{"formula": "FeNaO₄Sn", "sg": "Pmc2₁, No. 26", "xc": "r2SCAN+U", "cell volume [Å³]": 315.6, "number of formula units Z": 4}
{"formula": "BiO₂", "sg": "P4₂/mnm, No. 136", "xc": "DFT-r2SCAN", "unit cell volume (6 atoms) [Å³]": 92.45}
{"formula": "CuMg₂N₂", "sg": "C2/m, No. 12", "xc": "SevenNet-l3i5 (machine-learned potential)", "unit-cell volume [Å³]": 257.5, "number of atoms in the cell": 20, "volume per atom [Å³]": 12.88}
{"formula": "Ag₃As₂Cs₃", "sg": "R-3m, No. 166", "xc": "DFT-r2SCAN", "volume of the conventional unit cell (hexagonal axes, Z = 3) [Å³]": 802.6}